Crystal, Space group, Method, Ionisation energy of a free-standing layer [eV], Vacuum-level shift from one side of a freestanding layer to the other [eV], Calculated bulk-to-monolayer band-gap widening [eV], 2D magnetization M_2D of a freestanding layer [μB per nm²]
Si2Te, Cmcm, vdW-DF-cx, 4.10, 0.00, 0.00, 0